A native Si interstitial in ZrSi2O6 (C2/c) was studied in r2SCAN with HSE06 band edges, where its FWHM at room temperature of the luminescence from hole capture by a centre of charge +1 equals 0.80 eV.